{"compound": "glassy Si–N (42.9 at.% Si and 57.1 at.% N)", "system": "selenium dopant on a silicon site (Se_Si), site average", "method": "HSE06 hybrid DFT", "remark": "this method missed its lab check in oxides; a learned potential made the glass; only 1 of 6 sites gave a value", "vertical trap level above the valence band edge for q = +1 → +2 [eV]": -0.25, "vertical defect level below Ec, charge state +1 to +2 [eV]": 4.44, "vertical trap level above the valence band edge for q = 0 → +1 [eV]": -0.16, "vertical defect level below Ec, charge state 0 to +1 [eV]": 4.64}
{"compound": "In₃O₃N", "space_group": "R3̄m", "method": "r2SCAN meta-GGA", "heat of formation [eV per atom]": -1.31}
{"compound": "Sc₃LaO₆", "space_group": "R3", "method": "r²SCAN+D3(BJ)-ATM", "V/N [Å³ per atom]": 12.6}
{"compound": "Ta4SnC2As", "space_group": "P-6m2", "system": "neutral Ta interstitial, 32-atom cell, from the pure elements", "method": "HSE06 hybrid DFT", "remark": "doubtful: it includes the strain energy of another functional's geometry", "formation energy E_f [eV]": 5.11}